At the r2SCAN level, brownmillerite Sr2ScGaO5 shows an elastic constant C44 of 67.6 GPa, an elastic constant C55 of 51.5 GPa and an elastic constant C66 of 65.2 GPa.

According to r2SCAN, TaMo3 (Imma) has an elastic constant C44 of 154 GPa, an elastic constant C55 of 99.1 GPa and an elastic constant C66 of 98.6 GPa.

At the r2SCAN level, monoclinic K2AgF4 shows an elastic constant C46 of 4.3 GPa.

At the r²SCAN+rVV10 and r²SCAN level, HgGeS (P3m1) shows an elastic constant C11 of 64.8 GPa, an elastic constant C12 of 18.4 GPa, an elastic constant C13 of 13.7 GPa, an elastic constant C33 of 27.7 GPa, an elastic constant C44 of 2.1 GPa and an elastic constant C14 of -3.1 GPa.